## pyrochlore scandium pyrosilicate in Fd-3m, antisite Sc on the Si sublattice (ScSi), under the most favorable growth conditions for the defect
r2SCAN with HSE06 band edges results
remark: further charges may be stable
formation energy at the VBM for charge state 0: 3.49 eV
formation energy at the VBM for charge state -1: 4.70 eV

## monoclinic SmRbP4O12 in C2/c, evaluated at temperature T = 600 K
r2SCAN results
phonon frequency at which cumulative κ_lat reaches 50% of the total: 53 1/cm
phonon frequency at which cumulative κ_lat reaches 90% of the total: 534 1/cm